We ran ensemble Monte Carlo (on r2SCAN's valleys corrected by HSE06) on Sr3MgTa2O9 (P-3m1) (remark: with imaginary phonons left out) and found that its maximum drift velocity of electrons is 1.28 10⁷ cm/s, its field at which electrons reach 90% of their maximum velocity is 1100 kV/cm, its electron mobility along the field by Monte Carlo is 44 cm²/(V s), its mean energy of electrons at 300 kV/cm is 0.065 eV, its mean velocity of electrons over their first 50 nm at 300 kV/cm is 0.732 10⁷ cm/s and its drift velocity of electrons at 300 kV/cm is 0.75 10⁷ cm/s.